First-principles data

defect chalcopyrite CdAl2Te4
functional: r²SCAN and r²SCAN+rVV10
refractive indices for light polarised (across c): 2.681
refractive indices for light polarised (along c): 2.671

Y2GeMoO8 [I-4, tetragonal]
functional: r²SCAN
refractive indices for light polarised (across c): 2.114
refractive indices for light polarised (along c): 2.035

layered perovskite Ca3Ti2O7
functional: r²SCAN
refractive indices for light polarised (along a): 2.183
refractive indices for light polarised (along b): 2.226
refractive indices for light polarised (along c): 2.218
measured: refractive index 2.22 (at 589 nm, in the basal plane), refractive index 2.16 (at 589 nm, along c)

MgGeF4 [C2, monoclinic]
functional: r²SCAN and r²SCAN+rVV10
refractive indices for light polarised (at θ = 77° from z and φ = 0° from x): 1.532
refractive indices for light polarised (at θ = 13° from z and φ = 180° from x): 1.542
refractive indices for light polarised (along b): 1.580